Calculated properties

Ga$_4$ZnCu$_3$Y$_2$ [P$\bar{4}$m2, tetragonal] | r2SCAN | orbital-resolved DOS at E$_F$ for Y 4d (eV⁻¹ per Y atom): 0.70 | orbital-resolved DOS at E$_F$ for Cu 3d (eV⁻¹ per Cu atom): 0.11 | orbital-resolved DOS at E$_F$ for Zn 3d (eV⁻¹ per Zn atom): 0.014 | orbital-resolved DOS at E$_F$ for Ga 4s (eV⁻¹ per Ga atom): 0.033 | orbital-resolved DOS at E$_F$ for Ga 4p (eV⁻¹ per Ga atom): 0.35
SnIn$_2$Mg$_9$ [P4/mmm, tetragonal] | r2SCAN | orbital-resolved DOS at E$_F$ for In 5s (eV⁻¹ per In atom): 0.064 | orbital-resolved DOS at E$_F$ for In 5p (eV⁻¹ per In atom): 0.72 | orbital-resolved DOS at E$_F$ for Sn 5s (eV⁻¹ per Sn atom): 0.051 | orbital-resolved DOS at E$_F$ for Sn 5p (eV⁻¹ per Sn atom): 0.47
PdCoSrGe$_2$ [I$\bar{4}$m2, tetragonal] | r2SCAN | orbital-resolved DOS at E$_F$ for Sr 4d (eV⁻¹ per Sr atom): 0.27 | orbital-resolved DOS at E$_F$ for Co 3d (eV⁻¹ per Co atom): 0.54 | orbital-resolved DOS at E$_F$ for Pd 4d (eV⁻¹ per Pd atom): 0.20 | orbital-resolved DOS at E$_F$ for Ge 4s (eV⁻¹ per Ge atom): 0.033 | orbital-resolved DOS at E$_F$ for Ge 4p (eV⁻¹ per Ge atom): 0.30
Ga$_3$Er [Pm$\bar{3}$m, cubic] | r2SCAN | orbital-resolved DOS at E$_F$ for Er 5d (eV⁻¹ per Er atom): 0.44 | orbital-resolved DOS at E$_F$ for Ga 4s (eV⁻¹ per Ga atom): 0.13 | orbital-resolved DOS at E$_F$ for Ga 4p (eV⁻¹ per Ga atom): 0.26
VBiSe$_2$ [C2, monoclinic] | r2SCAN | orbital-resolved DOS at E$_F$ for Bi 6s (eV⁻¹ per Bi atom): 0.025 | orbital-resolved DOS at E$_F$ for Bi 6p (eV⁻¹ per Bi atom): 0.37 | orbital-resolved DOS at E$_F$ for V 3d (eV⁻¹ per V atom): 0.18 | orbital-resolved DOS at E$_F$ for Se 4p (eV⁻¹ per Se atom): 0.037
In$_2$Sr$_8$Si [Immm, orthorhombic] | r2SCAN | orbital-resolved DOS at E$_F$ for Sr 4d (eV⁻¹ per Sr atom): 0.25 | orbital-resolved DOS at E$_F$ for In 5s (eV⁻¹ per In atom): 0.013 | orbital-resolved DOS at E$_F$ for In 5p (eV⁻¹ per In atom): 0.10 | orbital-resolved DOS at E$_F$ for Si 3p (eV⁻¹ per Si atom): 0.088
Ir$_6$RuFe$_5$ [Immm, orthorhombic] | r2SCAN | orbital-resolved DOS at E$_F$ for Fe 3d (eV⁻¹ per Fe atom): 0.44 | orbital-resolved DOS at E$_F$ for Ru 4d (eV⁻¹ per Ru atom): 1.05 | orbital-resolved DOS at E$_F$ for Ir 5d (eV⁻¹ per Ir atom): 0.63
ordered Hf$_{0.5}$Zr$_{0.5}$C [P4/mmm, tetragonal] | r2SCAN | orbital-resolved DOS at E$_F$ for Hf 5d (eV⁻¹ per Hf atom): 0.075 | orbital-resolved DOS at E$_F$ for Zr 4d (eV⁻¹ per Zr atom): 0.080 | orbital-resolved DOS at E$_F$ for C 2p (eV⁻¹ per C atom): 0.16
Sr2Au4GeSi3 [P-4m2] | r2SCAN | orbital-resolved DOS at E$_F$ for Sr 4d (eV⁻¹ per Sr atom): 0.31 | orbital-resolved DOS at E$_F$ for Au 5d (eV⁻¹ per Au atom): 0.12 | orbital-resolved DOS at E$_F$ for Ge 4s (eV⁻¹ per Ge atom): 0.11 | orbital-resolved DOS at E$_F$ for Ge 4p (eV⁻¹ per Ge atom): 0.34 | orbital-resolved DOS at E$_F$ for Si 3p (eV⁻¹ per Si atom): 0.48
Cd$_5$Au$_3$ [I4/mcm, tetragonal] | r2SCAN | orbital-resolved DOS at E$_F$ for Au 5d (eV⁻¹ per Au atom): 0.024 | orbital-resolved DOS at E$_F$ for Cd 4d (eV⁻¹ per Cd atom): 0.003
Pd$_7$Sc [Fm$\bar{3}$m, cubic] | r2SCAN | orbital-resolved DOS at E$_F$ for Sc 3d (eV⁻¹ per Sc atom): 0.11 | orbital-resolved DOS at E$_F$ for Pd 4d (eV⁻¹ per Pd atom): 0.92
BiScCa [P4/nmm, tetragonal] | r²SCAN+rVV10 | orbital-resolved DOS at E$_F$ for Ca 3d (eV⁻¹ per Ca atom): 0.40 | orbital-resolved DOS at E$_F$ for Sc 3d (eV⁻¹ per Sc atom): 1.23 | orbital-resolved DOS at E$_F$ for Bi 6s (eV⁻¹ per Bi atom): 0.007 | orbital-resolved DOS at E$_F$ for Bi 6p (eV⁻¹ per Bi atom): 0.089
Pa$_3$Ca$_5$N$_8$ [R$\bar{3}$m, rhombohedral] | r2SCAN | orbital-resolved DOS at E$_F$ for Ca 3d (eV⁻¹ per Ca atom): 0.42 | orbital-resolved DOS at E$_F$ for Pa 6d (eV⁻¹ per Pa atom): 0.38 | orbital-resolved DOS at E$_F$ for Pa 5f (eV⁻¹ per Pa atom): 1.29 | orbital-resolved DOS at E$_F$ for N 2p (eV⁻¹ per N atom): 0.031
Ta$_4$Zr$_2$C$_3$As$_3$ [C2/c, monoclinic] | r2SCAN | orbital-resolved DOS at E$_F$ for Zr 4d (eV⁻¹ per Zr atom): 0.28 | orbital-resolved DOS at E$_F$ for Ta 5d (eV⁻¹ per Ta atom): 0.40 | orbital-resolved DOS at E$_F$ for C 2p (eV⁻¹ per C atom): 0.054 | orbital-resolved DOS at E$_F$ for As 4s (eV⁻¹ per As atom): 0.009 | orbital-resolved DOS at E$_F$ for As 4p (eV⁻¹ per As atom): 0.081
Pt$_2$CoLa$_8$ [C2/m, monoclinic] | r2SCAN | orbital-resolved DOS at E$_F$ for La 5d (eV⁻¹ per La atom): 0.88 | orbital-resolved DOS at E$_F$ for La 4f (eV⁻¹ per La atom): 0.091 | orbital-resolved DOS at E$_F$ for Co 3d (eV⁻¹ per Co atom): 0.22 | orbital-resolved DOS at E$_F$ for Pt 5d (eV⁻¹ per Pt atom): 0.10
CuPdPtS4 [Imma] | r2SCAN | orbital-resolved DOS at E$_F$ for Cu 3d (eV⁻¹ per Cu atom): 0.11 | orbital-resolved DOS at E$_F$ for Pd 4d (eV⁻¹ per Pd atom): 0.47 | orbital-resolved DOS at E$_F$ for Pt 5d (eV⁻¹ per Pt atom): 0.080 | orbital-resolved DOS at E$_F$ for S 3p (eV⁻¹ per S atom): 0.22
Bi$_2$Au$_3$Pd$_4$ [C2/m, monoclinic] | r2SCAN | orbital-resolved DOS at E$_F$ for Pd 4d (eV⁻¹ per Pd atom): 0.30 | orbital-resolved DOS at E$_F$ for Au 5d (eV⁻¹ per Au atom): 0.10 | orbital-resolved DOS at E$_F$ for Bi 6s (eV⁻¹ per Bi atom): 0.088 | orbital-resolved DOS at E$_F$ for Bi 6p (eV⁻¹ per Bi atom): 0.48
Ir$_5$Sc$_6$Ge [Immm, orthorhombic] | r2SCAN | orbital-resolved DOS at E$_F$ for Sc 3d (eV⁻¹ per Sc atom): 0.12 | orbital-resolved DOS at E$_F$ for Ir 5d (eV⁻¹ per Ir atom): 0.32 | orbital-resolved DOS at E$_F$ for Ge 4s (eV⁻¹ per Ge atom): 0.087 | orbital-resolved DOS at E$_F$ for Ge 4p (eV⁻¹ per Ge atom): 0.26
Ag5Br5Cl2 [P-1] | r²SCAN+rVV10 | orbital-resolved DOS at E$_F$ for Ag 4d (eV⁻¹ per Ag atom): 0.34 | orbital-resolved DOS at E$_F$ for Br 4p (eV⁻¹ per Br atom): 0.45 | orbital-resolved DOS at E$_F$ for Cl 3p (eV⁻¹ per Cl atom): 0.38
RuCoScSi [F$\bar{4}$3m, cubic] | r2SCAN | orbital-resolved DOS at E$_F$ for Sc 3d (eV⁻¹ per Sc atom): 0.022 | orbital-resolved DOS at E$_F$ for Co 3d (eV⁻¹ per Co atom): 0.12 | orbital-resolved DOS at E$_F$ for Ru 4d (eV⁻¹ per Ru atom): 0.078 | orbital-resolved DOS at E$_F$ for Si 3p (eV⁻¹ per Si atom): 0.010
Mn$_5$Sb [Cmmm, orthorhombic] | r2SCAN | orbital-resolved DOS at E$_F$ for Mn 3d (eV⁻¹ per Mn atom): 0.57 | orbital-resolved DOS at E$_F$ for Sb 5s (eV⁻¹ per Sb atom): 0.019 | orbital-resolved DOS at E$_F$ for Sb 5p (eV⁻¹ per Sb atom): 0.20
Ag$_4$Cu$_2$Ba$_3$ [C2/m, monoclinic] | r2SCAN | orbital-resolved DOS at E$_F$ for Ba 5d (eV⁻¹ per Ba atom): 0.53 | orbital-resolved DOS at E$_F$ for Cu 3d (eV⁻¹ per Cu atom): 0.043 | orbital-resolved DOS at E$_F$ for Ag 4d (eV⁻¹ per Ag atom): 0.023
MnCuLa$_2$Se$_5$ [Cmc2$_1$, orthorhombic] | r2SCAN | orbital-resolved DOS at E$_F$ for La 5d (eV⁻¹ per La atom): 0.15 | orbital-resolved DOS at E$_F$ for La 4f (eV⁻¹ per La atom): 0.046 | orbital-resolved DOS at E$_F$ for Cu 3d (eV⁻¹ per Cu atom): 0.73 | orbital-resolved DOS at E$_F$ for Mn 3d (eV⁻¹ per Mn atom): 0.45 | orbital-resolved DOS at E$_F$ for Se 4p (eV⁻¹ per Se atom): 0.54
Au$_4$Ag$_2$Mg$_2$Ba$_3$ [P$\bar{3}$m1, trigonal] | r2SCAN | orbital-resolved DOS at E$_F$ for Ba 5d (eV⁻¹ per Ba atom): 0.41 | orbital-resolved DOS at E$_F$ for Ag 4d (eV⁻¹ per Ag atom): 0.022 | orbital-resolved DOS at E$_F$ for Au 5d (eV⁻¹ per Au atom): 0.028